Simulation summary

[r2SCAN] CaZnTi2O6 (calcium zinc titanium oxide) (space group C2/c, No. 15): electron effective mass m* = 3.70 m₀
[r2SCAN] VAu2 on Ge(111): areal energy density of the interface = 0.59 J/m²
[r2SCAN] Ca2LaAgF8 (calcium lanthanum silver fluoride) (space group I4/mmm, No. 139), evaluated at temperature T = 300 K: median mean free path Λ of thermal energy carriers = 18 nm, median group speed of heat-conducting phonon modes = 2.4 km/s, τ_median of heat-conducting phonons = 5.9 ps
[r2SCAN] DyFe2Ge2 (dysprosium iron germanide) (space group I4/mmm, No. 139): bandwidth of hyperbolic dispersion = 0.00 eV, mean imaginary dielectric constant ε₂ due to interband transitions at wavelengths of 800 to 2500 nm = 26
[r²SCAN+rVV10] amorphous Si–B–Zr–Al–O–N (20.8 at.% Si, 11.2 at.% B, 3.3 at.% Zr, 1.9 at.% Al, 52.8 at.% O and 10.1 at.% N) (remark: a learned potential made the glass): mass density = 2.535 g cm⁻³, Young's modulus E = 70.979 GPa, mean number of nearest neighbours around a cation = 3.812, average nearest-neighbor bond length = 1.642 Å, ΔE_f = -2.541 eV/atom
[r2SCAN] Pd8Au2Te (palladium gold telluride) (space group C2/m, No. 12): density of states at the Fermi level = 0.53 per eV per atom
[PBEsol] La2NiIrB2 (lanthanum nickel iridium boride) (space group P2_1, No. 4): E_f = -0.52 eV/atom
[HSE06] LiMnPa2Se6 (lithium manganese protactinium selenide) (space group R3, No. 146): calculated band gap = 1.99 eV
[DD-RSH-CAM] K2UO4 (potassium uranium oxide) (space group I4/mmm, No. 139), Sm dopant on a U site (remark: 4f levels left out): ε(-1/0) − E_v = 2.80 eV, E_c − ε(-1/0) = 3.41 eV, ε(-2/-1) − E_v = 3.35 eV, E_c − ε(-2/-1) = 2.86 eV, ε(-3/-2) − E_v = 4.46 eV, E_c − ε(-3/-2) = 1.76 eV
[r2SCAN] Ti3GaC (titanium gallium carbide) (space group Cmcm, No. 63) (remark: metallic, and in good metals electrons carry most of the heat): ratio of bulk modulus to shear modulus = 1.37, v_l = 7.63 km/s, S-wave velocity V_S = 4.64 km/s, mean acoustic wave velocity = 5.13 km/s, Debye temp. = 633 K, minimum lattice thermal conductivity = 1.6 W m-1 K-1
[r2SCAN] SrInN (strontium indium nitride) (space group P4/nmm, No. 129): ρ = 5.746 g cm⁻³, average nearest-neighbor distance = 2.229 Å, unit-cell parameter a = 3.885 Å, lattice parameter c = 8.289 Å, average first-shell bond length around the In site = 2.070 Å
[HSE06+D3] AuS2Cl (space group C2221), +0.5% uniaxial strain along [100]: unit-cell parameter a = 8.254 Å, cell parameter along the b axis = 10.90 Å, lattice parameter c = 4.483 Å, ρ = 4.882 g cm⁻³, average nearest-neighbor distance = 2.157 Å, min. Au–1NN distance = 2.337 Å